Crystal  Space group  System  Theory  Maximum power factor per unit relaxation time (PF/τ) for Seebeck magnitudes ≥ 100 μV/K at 300 K [×10¹⁰ W/(m K² s)]  Maximum power factor per unit relaxation time (PF/τ) for Seebeck magnitudes ≥ 100 μV/K at 600 K [×10¹⁰ W/(m K² s)]
N7 Si4 Sr1 Y1  No. 186  conduction electrons  r2SCAN + spin-orbit coupling  2.8  18